First-principles data

* monoclinic ZrSe2I2 (space group C2/m, #12), +1% biaxial strain in the (001) plane: r2SCAN+D3(BJ) calculated minimum direct band gap 1.434 eV
* enargite-type Cu3SbS4: DFT-HSE06 calculated band gap E_g 0.48 eV; vs experiment: Cu3SbS4 (famatinite, I-42m): band gap 0.74 eV (298 K)
* B19 TiPd: r2SCAN+D3 Ti spin magnetic moment m_s 0.67 Bohr magnetons
* tetragonal HgIn2GeAs4 (space group I-4, #82): DFT-r2SCAN average volume per atom 27.0 Å³ per atom
* C11H6Li2N6O (space group Ima2): r2SCAN+rVV10 ΔE(VB1–VB2) 0.00 eV
* trigonal HgInSeI (space group P3m1, #156): r2SCAN+rVV10 shifted to the HSE06 gap refractive index at 589 nm (E ⊥ c) 2.85, refractive index for 589 nm light polarised parallel to the c-axis 3.26
* tetragonal Ti4AlBi2 intermetallic (space group I4/mcm, #140): DFT-r2SCAN shear modulus 51 GPa, elastic modulus (E) 128 GPa
* cubic HfV4Mo intermetallic (space group F-43m, #216): DFT-r2SCAN site-projected magnetic moment of V 0.06 Bohr magnetons, site-projected magnetic moment of Mo -0.03 Bohr magnetons
* Cs2CaCd2Se4 (space group C2/m): r2SCAN+rVV10 shifted to the HSE06 gap calculated offset of the absorption onset above the band gap 0.13 eV, direct optical absorption onset E_onset at 10 μm⁻¹ 3.99 eV, optical absorption coefficient for vertical transitions at a wavelength of 589 nm 0.00 per μm, ideal solar cell efficiency η (thickness L = 0.5 μm, direct absorption) 9.7 %
* tetragonal ordered CaMg0.2Zn0.8 (space group P4/mmm, #123): DFT-r2SCAN ⟨q_Bader⟩(Ca) 1.27 e, ⟨q_Bader⟩(Mg) -0.90 e, ⟨q_Bader⟩(Zn) -1.36 e
* tetragonal LaMg2Ag4 intermetallic (space group I4/mmm, #139): r2SCAN+rVV10 calculated band gap E_g 0.00 eV
* trigonal CrTeCl (space group P3m1, #156): r2SCAN+rVV10 shifted to the HSE06 gap refractive index at 589 nm (E ⊥ c) 3.77, refractive index for 589 nm light polarised parallel to the c-axis 3.11